Calculated properties

Q: What does r²SCAN give for triclinic Tb2Cu(SO4)2(TeO3)2 in No. 2 (remark: 4f levels left out)?
A: The formation energy relative to the convex hull is 0.0 meV/atom, the density ρ is 5.45 g/cm³, the net moment of the non-4f electrons is 0.00 μB per formula unit and the formation enthalpy with spin-orbit coupling is -1.986 eV/atom.